Simulation summary

At the DFT (PBEsol) level, hexagonal Ta2HfB6 (P6/mmm, No. 191) shows a lowest optical phonon at the zone centre (negative if imaginary) of 165.5 cm⁻¹, a resistivity from phonons at 300 K (in the basal plane) of 7.556 μΩ cm, a resistivity from phonons at 300 K (along c) of 7.348 μΩ cm, an electron-phonon coupling constant λ of 0.473 and an electrons' mean free path at 300 K of 11.44 nm.